First-principles data

At the r2SCAN+rVV10 level, CaThCl6 (R-3, #148) shows an absolute value of the nuclear quadrupole coupling constant of thorium of 232 MHz, a highest ν_NQR(Th) of 69.7 MHz, a principal component of the electric field gradient at the chlorine site of 4.71 ×10²¹ V/m², an EFG asymmetry (Cl) of 0.34, an absolute value of the nuclear quadrupole coupling constant of chlorine of 9.31 MHz and a highest ν_NQR(Cl) of 4.74 MHz.
According to r²SCAN, BiInSnO6 (P42nm) has an absolute value of the nuclear quadrupole coupling constant of indium of 124 MHz, a highest ν_NQR(In) of 20.5 MHz, a principal component of the electric field gradient at the tin site of 5.50 ×10²¹ V/m² and an EFG asymmetry (Sn) of 0.98.
According to r²SCAN, SrCrN2 (Cmce) has an absolute value of the nuclear quadrupole coupling constant of chromium of 11.7 MHz and a highest ν_NQR(Cr) of 6.06 MHz.
According to r²SCAN, Zr4C2PS (P-6m2, #187) has an absolute value of the nuclear quadrupole coupling constant of sulfur of 3.74 MHz and a highest ν_NQR(S) of 1.87 MHz.